Calculated properties

- ordered MgSe0.5Te0.5 in #166: DFT (PBEsol) unit-cell volume (hexagonal axes, 12 atoms) 275.3 Å³
- Ga6N4PAs in #156: DFT (PBEsol) unit cell volume 171.5 Å³, number of atoms in the cell 12
- chalcopyrite CuAlS2 in I-42d: PBE0 volume of the unit cell 298.2 Å³, number of formula units Z 4
- Au2Ag2Nb in #8: r2SCAN+SOC volume of the conventional unit cell 172.4 Å³, number of formula units Z 2, volume per atom 17.24 Å³